Computed values

[r2SCAN meta-GGA] HfNi₁₂Ga₃ (space group P4/mmm, no. 123): bulk modulus K = 202 GPa
[r2SCAN meta-GGA] Ti2FeRu3Rh2B2 (space group Pbam): bulk modulus K = 254 GPa
[r2SCAN meta-GGA] MgPtIn (space group P-62m): bulk modulus K = 90 GPa
[r²SCAN+D4] BiAl₂Te₃ (space group P-3m1, no. 164): bulk modulus K = 24 GPa
[r2SCAN meta-GGA] Ta₃V₄Sn (space group P4/mmm, no. 123): bulk modulus K = 170 GPa
[r2SCAN meta-GGA] MgIr₂Ga (space group Fm-3m, no. 225): bulk modulus K = 209 GPa
[r²SCAN+U] CrGeSbO₆ (space group P4₂nm, no. 102): bulk modulus K = 233 GPa
[rVV10] Mg₂CdZnO₄ (space group Pmmm, no. 47): bulk modulus K = 147 GPa
[PET-OMat-S (machine-learned potential)] CrAg4 (space group P-1): bulk modulus K = 79 GPa
[r²SCAN+U] TiNbF₆ (space group I4/mmm, no. 139): bulk modulus K = 94 GPa
[DFT (PBEsol)] In2ZnZrN4 (space group Pm): bulk modulus K = 139 GPa
[DFT (PBEsol)] AgInSn (space group P2/m, no. 10): bulk modulus K = 63 GPa
[r²SCAN+rVV10] Ca3Ag2Sn2P4 (space group P-3m1): bulk modulus K = 50 GPa
[r2SCAN meta-GGA] ScPd₆Si₄ (space group P-6m2, no. 187): bulk modulus K = 176 GPa
[r2SCAN meta-GGA] Y2RhIrIn4 (space group Amm2): bulk modulus K = 100 GPa
[r2SCAN meta-GGA] CoNi₅Si₃ (space group Amm2, no. 38): bulk modulus K = 219 GPa